Calculated properties

When LaTiTaO6 (C2) is calculated with r2SCAN (remark: signs depend on the cell's orientation), the electro-optical coefficient r63 is 0.35 pm/V and the electro-optical coefficient r61 is -0.33 pm/V. When Sm3AgSiS7 (P63) is calculated with r2SCAN, the Raman shift Δν̃ of the most intense peak is 395 1/cm, the % of total integrated Raman intensity in the dominant peak is 24, the absolute Raman efficiency of the dominant peak is 370 ×10⁻⁹ per cm per sr, the Raman efficiency (total) is 1500 ×10⁻⁹ per cm per sr and the average electronic dielectric constant is 6.84. We ran PBEsol on Ca$_3$LaRh$_4$Sn$_8$ (No. 8) (at 3 GPa) and found that its cell volume per atom is 21.3 Å3/atom. When LiPtH2F8 (P-1) is calculated with r2SCAN+rVV10, the m$_e$* (16° from [110]) is 9.9 m₀ and the m$_e$* (20° from [1$\bar{1}$0]) is 30 m₀. We ran HSE06 on PbO$_2$ (lead dioxide) (No. 87) and found that its theoretical minimum direct band gap is 1.625 eV. When Al$_6$Te$_2$Se$_3$S (No. 156) ((0001) in-plane biaxial strain of +2%, no out-of-plane cell relaxation) is calculated with GLLB-SC, the electron effective mass is 0.50 m₀. When V$_2$IrGa (No. 71) is calculated with r2SCAN, the modulus of the gallium nuclear quadrupole coupling e²Qq/h is 16.5 MHz and the position of the highest-frequency peak in the gallium NQR spectrum is 8.49 MHz. We ran r2SCAN+rVV10 on Cs2GdTbTe4 (P-3m1) and found that its d$_{NN}$(Tb–Te) is 3.11 angstrom, its d$_{NN}$(Gd–Te) is 3.12 angstrom and its d$_{NN}$(Cs–Te) is 3.77 angstrom.